First-principles data

formula & space group & theory & result \\
\hline
K2Co(SeO4)2·6H2O & P21/c & r²SCAN+U shifted to the HSE06 gap & RI at 589 nm (along b) 1.58; refractive index along a* (λ = 589 nm) 1.58; n (E ∥ c, λ = 589 nm) 1.59 \\
Ba$_4$SbTe$_2$I & #10 & r²SCAN+rVV10 shifted to the HSE06 gap & refractive index (589 nm, 49° from c) 2.63; RI at 589 nm (along b) 2.74; refractive index for 589 nm light polarised at an angle of 30° to the a-axis 2.81 \\
UNb2O6 & C2/m & r²SCAN+U shifted to the HSE06 gap & refractive index (589 nm, 15° from c) 2.70; refractive index for 589 nm light polarised at an angle of 13° to the a-axis 3.27; RI at 589 nm (along b) 3.71 \\
C$_4$H$_{10}$Cl$_2$GaN & #14 & r²SCAN+rVV10 shifted to the HSE06 gap & refractive index (589 nm, 49° from c) 1.62; RI at 589 nm (along b) 1.65; refractive index for 589 nm light polarised at an angle of 23° to the a-axis 1.66 \\
CuUF$_6$ & #2 & r²SCAN+U shifted to the HSE06 gap & refractive index n at 39° from [010] (λ = 589 nm) 1.60; refractive index (589 nm, 42° from c) 4.04; 589 nm index of refraction with vibration direction approximately normal to (100) 5.73 \\
C4H10Cl2FeN2 & C2/c & r²SCAN+rVV10 shifted to the HSE06 gap & refractive index for 589 nm light polarised at an angle of 17° to the a-axis 1.62; RI at 589 nm (along b) 1.63; refractive index (589 nm, 16° from c) 1.66 \\
CdScO(AsO4) & C2/c & r²SCAN shifted to the HSE06 gap & 589 nm index of refraction with vibration direction approximately normal to (100) 1.85; RI at 589 nm (along b) 1.94; refractive index (589 nm, 3° from c) 1.95 \\
Ra$_3$P$_2$S$_8$ & #164 & r²SCAN+rVV10 shifted to the HSE06 gap & refractive index for 589 nm light polarised normal to the c axis 2.25; n (E ∥ c, λ = 589 nm) 2.30 \\
C$_{14}$H$_{12}$BF$_2$NO$_2$ & #9 & r²SCAN+rVV10 shifted to the HSE06 gap & refractive index (589 nm, 58° from c) 1.57; RI at 589 nm (along b) 1.83; refractive index for 589 nm light polarised at an angle of 22° to the a-axis 2.50 \\
Bi$_2$MnTiO$_6$ & #6 & r²SCAN+U shifted to the HSE06 gap & refractive index for 589 nm light polarised at an angle of 21° to the a-axis 2.27; RI at 589 nm (along b) 2.35; refractive index (589 nm, 24° from c) 2.37 \\
C$_{17}$H$_{14}$O$_3$S & #2 & r²SCAN+rVV10 shifted to the HSE06 gap & refractive index for 589 nm light polarised at an angle of 30° to the a-axis 1.59; refractive index n at 43° from [010] (λ = 589 nm) 1.91; refractive index (589 nm, 18° from c) 2.08 \\